Calculated properties

At the r²SCAN+rVV10 level, GeNTe (Cm) shows an avg. Bader charge (Ge) of 0.36 e, an avg. Bader charge (N) of -0.02 e and an avg. Bader charge (Te) of -0.34 e.

According to DFT (r2SCAN), La3ZnGa3Ge2 (P-62m) has an avg. Bader charge (La) of 1.36 e, an avg. Bader charge (Zn) of -0.36 e, an avg. Bader charge (Ga) of -0.38 e and an avg. Bader charge (Ge) of -1.29 e.

According to DFT (r2SCAN), VAg2LiS4 (I-42m) has an avg. Bader charge (Li) of 0.90 e, an avg. Bader charge (Ag) of 0.48 e, an avg. Bader charge (V) of 1.63 e and an avg. Bader charge (S) of -0.87 e.

According to DFT (r2SCAN), Rh4CoV4 (I4/mmm) has an avg. Bader charge (V) of 0.87 e, an avg. Bader charge (Co) of -0.08 e and an avg. Bader charge (Rh) of -0.85 e.

According to DFT (r2SCAN), Ni2Ca2Ge2N (C2/m) has an avg. Bader charge (Ca) of 1.40 e, an avg. Bader charge (Ni) of -0.10 e, an avg. Bader charge (Ge) of -0.57 e and an avg. Bader charge (N) of -1.47 e.

At the r²SCAN+rVV10 level, C19H24N4O2 (P1) shows an avg. Bader charge (C) of 0.27 e, an avg. Bader charge (H) of 0.11 e, an avg. Bader charge (O) of -1.30 e and an avg. Bader charge (N) of -1.30 e.

According to r²SCAN+rVV10, RbPbHgBr5 (C2/c) has an avg. Bader charge (Rb) of 0.87 e, an avg. Bader charge (Pb) of 1.21 e, an avg. Bader charge (Hg) of 0.71 e and an avg. Bader charge (Br) of -0.56 e.

At the r²SCAN+U+rVV10 level, CuAgRbCl5 (C2/c) shows an avg. Bader charge (Rb) of 0.87 e, an avg. Bader charge (Ag) of 0.85 e, an avg. Bader charge (Cu) of 0.97 e and an avg. Bader charge (Cl) of -0.54 e.

At the DFT (r2SCAN) level, InAg3Ca4 (R-3m) shows an avg. Bader charge (Ca) of 1.34 e, an avg. Bader charge (Ag) of -1.28 e and an avg. Bader charge (In) of -1.51 e.

According to DFT (r2SCAN), Ca8Cu2Ga (Cm) has an avg. Bader charge (Ca) of 1.09 e, an avg. Bader charge (Cu) of -2.92 e and an avg. Bader charge (Ga) of -2.89 e.

According to DFT (r2SCAN), Pd9CuAl2 (P4/mmm) has an avg. Bader charge (Pd) of -0.43 e, an avg. Bader charge (Cu) of 0.31 e and an avg. Bader charge (Al) of 1.80 e.

According to DFT (r2SCAN), Li2AgGe (R-3m) has an avg. Bader charge (Li) of 0.86 e, an avg. Bader charge (Ag) of -0.75 e and an avg. Bader charge (Ge) of -0.96 e.

At the DFT (r2SCAN) level, Zn2Zr3Y2 (R3m) shows an avg. Bader charge (Y) of 1.41 e, an avg. Bader charge (Zr) of -0.02 e and an avg. Bader charge (Zn) of -1.38 e.

According to DFT (r2SCAN), Zn2Ag3Sr (Cmcm) has an avg. Bader charge (Sr) of 1.41 e, an avg. Bader charge (Ag) of -0.50 e and an avg. Bader charge (Zn) of 0.05 e.

According to r²SCAN+U, Sr3FeTa2O9 (C2/m) has an avg. Bader charge (Sr) of 1.65 e, an avg. Bader charge (Fe) of 1.52 e, an avg. Bader charge (Ta) of 2.96 e and an avg. Bader charge (O) of -1.38 e.

At the DFT (r2SCAN) level, boron oxide (P212121) shows an avg. Bader charge (B) of 2.44 e and an avg. Bader charge (O) of -1.63 e.

According to r²SCAN+rVV10, SnTh2K2Te6 (C2/m) has an avg. Bader charge (K) of 0.80 e, an avg. Bader charge (Th) of 2.05 e, an avg. Bader charge (Sn) of 0.77 e and an avg. Bader charge (Te) of -1.08 e.

At the r²SCAN+rVV10 level, Al2P4S13 (P-1) shows an avg. Bader charge (Al) of 2.36 e, an avg. Bader charge (P) of 1.58 e and an avg. Bader charge (S) of -0.85 e.

According to DFT (r2SCAN), AlMn8Hf3 (P3m1) has an avg. Bader charge (Hf) of 1.19 e, an avg. Bader charge (Mn) of -0.49 e and an avg. Bader charge (Al) of 0.35 e.

According to DFT (r2SCAN), Ni3Mn (Pmmm) has an avg. Bader charge (Mn) of 0.60 e and an avg. Bader charge (Ni) of -0.20 e.

At the DFT (r2SCAN) level, Al7CuCa2 (P-4m2) shows an avg. Bader charge (Ca) of 1.36 e and an avg. Bader charge (Cu) of -1.10 e.

At the r²SCAN+U level, UCaNaCl6 (P-31c) shows an avg. Bader charge (Na) of 0.90 e, an avg. Bader charge (Ca) of 1.60 e, an avg. Bader charge (U) of 2.14 e and an avg. Bader charge (Cl) of -0.77 e.

At the DFT (r2SCAN) level, Y2GeSi (Pmc21) shows an avg. Bader charge (Y) of 1.51 e, an avg. Bader charge (Ge) of -1.55 e and an avg. Bader charge (Si) of -1.47 e.

According to r²SCAN+U, MoNpSr2O6 (P21/c) has an avg. Bader charge (Sr) of 1.62 e, an avg. Bader charge (Np) of 2.60 e, an avg. Bader charge (Mo) of 2.01 e and an avg. Bader charge (O) of -1.31 e.